First-principles data

monoclinic Be2InSi2N5 (C2, No. 5) by r2SCAN meta-GGA -> total spin moment 0.00 μB per formula unit
CaAl2HfO6 (Pnnm) by r2SCAN meta-GGA -> total spin moment 0.00 μB per formula unit
hexagonal LaCd3As3 (P6_3/mmc, No. 194) by r2SCAN meta-GGA -> total spin moment 0.00 μB per formula unit
cubic PuPd3C (Pm-3m, No. 221) by HSE06 hybrid DFT (remark: another spin order may be lower) -> total spin moment 5.11 μB per formula unit